Simulation summary

| Crystal | Space group | Functional | Result |
|---|---|---|---|
| MgInBr3 | Pnma | HSE06+D3 | unit cell volume 546.2 Å³; number of atoms in the cell 20 |
| β-magnesium molybdate | C2/m | BLYP | unit cell volume 682.1 Å³; number of atoms in the cell 48 |
| K3ClBr2 | P-3m1 | r²SCAN | unit cell volume 206.3 Å³; number of atoms in the cell 6 |
| CsRbCa2As2 | P4mm | r²SCAN | unit cell volume 217.7 Å³; number of atoms in the cell 6 |
| Mg2ScCl7 | C2/m | r2SCAN+rVV10 | unit cell volume 939.2 Å³; number of atoms in the cell 40; volume per atom 23.48 Å³ |
| Cu3SnS4 | Pmn21 | GGA-PBE | volume of the unit cell 316.0 Å³; number of formula units Z 2 |
| Ag4Al | I4/m | optPBE-vdW | cell volume (Z = 2) 174.7 Å³ |
| BaMgAg | I4/mmm | N12 | conventional cell volume (Z = 4) 379.3 Å³ |
| Ti3Cu | Pm-3m | GGA-PBEsol | cell volume V 60.06 Å³; number of atoms in the cell 4 |
| Hg5Ta2Te2S2 | P-3m1 | r²SCAN | volume of the unit cell 293.4 Å³; number of formula units Z 1; volume per atom 26.67 Å³ |
| Cu2NiAl | Fm-3m | SevenNet-l3i5 (machine-learned potential) | cell volume (Z = 4) 192.2 Å³; volume per atom 12.01 Å³ |
| strontium metaplumbate | Pm-3m | MACE-MPA-0 (machine-learned potential) | volume of the unit cell 78.77 Å³; number of atoms in the cell 5; volume per atom 15.75 Å³ |
| NbCuAl | P63/mmc | MACE-MPA-0 (machine-learned potential) | conventional cell volume 89.65 Å³; number of formula units Z 2 |
| common salt | - | GGA-PBE | conventional cell volume (Z = 4) 183.1 Å³ |
| Ni2Te3O8 | P1 | r2SCAN+U | unit cell volume 190.3 Å³; number of formula units Z 1; volume per atom 14.64 Å³ |
| SrYPt10 | Pmmm | r²SCAN | unit cell volume 220.3 Å³; number of formula units Z 1 |